DFT results

Compound & Space group & System & Method & Result \\
\hline
CaPt$_2$B$_2$C & No. 139 & neutral boron-site vacancy, cell size N$_{atoms}$ = 30 & revTPSS & density of states within about 0.4 eV of the Fermi energy 0.217 states/eV per atom \\
Rb$_2$KHoF$_6$ & No. 14 & - & r2SCAN & Rb 4p orbital occupancy per atom 6.0; centre of gravity of the occupied Rb 4p states with respect to the top of the valence band -6.73 eV; K 3p orbital occupancy per atom 6.0; centre of gravity of the occupied K 3p states with respect to the top of the valence band -8.90 eV; Ho 5d orbital occupancy per atom 1.1; centre of gravity of the occupied Ho 5d states with respect to the top of the valence band -1.17 eV \\
BaSr$_2$MnO$_5$ & No. 140 & - & r2SCAN+U shifted to the HSE06 gap & refractive index for 589 nm light polarised normal to the c axis 2.05; refractive index along the c axis at 589 nm 2.19 \\
Sr$_2$Pd$_4$Sn$_3$Sb & No. 115 & - & r2SCAN & average Bader volume of Sr 19.7 Å³; average Bader volume of Pd 23.9 Å³; average Bader volume of Sn 24.3 Å³; average Bader volume of Sb 26.6 Å³ \\